Computed values

r²SCAN+rVV10 gives the (01-2) surface of Pd(AsF6)2 in P-1 (ending in 2 F over 4 F) a surface energy per unit area of 0.26 J m-2.